First-principles data

CaLa2SnN (No. 123)
functional: r2SCAN+rVV10
energy above hull: 11 meV/atom
cohesive energy: 4.97 eV/atom
states at Fermi level: 0.44 per eV per atom
unenhanced Sommerfeld coefficient: 5.15 mJ/(mol K²)
density: 5.90 g/cm³
formation energy with spin-orbit coupling: -1.180 eV/atom

Pd5In2 (No. 62)
functional: DFT (r2SCAN)
energy above hull: 4 meV/atom
cohesive energy: 4.14 eV/atom
states at Fermi level: 0.25 per eV per atom
unenhanced Sommerfeld coefficient: 4.06 mJ/(mol K²)
density: 11.15 g/cm³

MgPd6In8 (No. 148)
functional: DFT (r2SCAN)
energy above hull: 0.0 meV/atom
cohesive energy: 3.62 eV/atom
states at Fermi level: 0.27 per eV per atom
unenhanced Sommerfeld coefficient: 9.6 mJ/(mol K²)
density: 8.86 g/cm³

LiGdSi2 (No. 62)
functional: DFT (r2SCAN)
energy above hull: 0.0 meV/atom
cohesive energy: 4.34 eV/atom
states at Fermi level: 0.29 per eV per atom
unenhanced Sommerfeld coefficient: 2.72 mJ/(mol K²)
density: 4.85 g/cm³

Sc4NiIrCu2 (No. 166)
functional: DFT (r2SCAN)
energy above hull: 6 meV/atom
cohesive energy: 5.01 eV/atom
states at Fermi level: 0.57 per eV per atom
unenhanced Sommerfeld coefficient: 10.72 mJ/(mol K²)
density: 7.01 g/cm³
formation energy with spin-orbit coupling: -0.549 eV/atom

MgZrZnGa (No. 47)
functional: DFT (r2SCAN)
energy above hull: 24 meV/atom
cohesive energy: 3.33 eV/atom
states at Fermi level: 0.35 per eV per atom
unenhanced Sommerfeld coefficient: 3.24 mJ/(mol K²)
density: 5.87 g/cm³

CoPdNi2 (R3m), +1.2% biaxial strain in the (0001) plane
functional: PBEsol+DMFT
electronic heat capacity coefficient γ: 88.12 mJ/(mol K²)

Co4CuAgAl2 (Cmmm)
functional: PBEsol+DMFT
electronic heat capacity coefficient γ: 99.20 mJ/(mol K²)

Sr3PdSn3Bi2 (No. 189)
functional: r2SCAN+rVV10
energy above hull: 63 meV/atom
cohesive energy: 3.60 eV/atom
states at Fermi level: 0.43 per eV per atom
unenhanced Sommerfeld coefficient: 9.18 mJ/(mol K²)
density: 7.10 g/cm³
formation energy with spin-orbit coupling: -0.734 eV/atom

Ru2IrCo4 (No. 8)
functional: PBEsol+DMFT
electronic heat capacity coefficient γ: 52.087 mJ/(mol K²)

HfZr4TiSi4 (P4/m)
functional: DFT (r2SCAN)
energy above hull: 15 meV/atom
cohesive energy: 6.15 eV/atom
states at Fermi level: 0.57 per eV per atom
unenhanced Sommerfeld coefficient: 13.4 mJ/(mol K²)
density: 6.44 g/cm³
formation energy with spin-orbit coupling: -0.903 eV/atom

Pr4Bi3 (No. 220)
functional: r2SCAN+rVV10
vibrational entropy (50 K): 70.0 J/(mol K)
vibrational entropy (100 K): 162.4 J/(mol K)
vibrational entropy (200 K): 274.4 J/(mol K)
vibrational entropy (298 K): 342.3 J/(mol K)
vibrational entropy (600 K): 463.4 J/(mol K)
vibrational entropy (1000 K): 552.3 J/(mol K)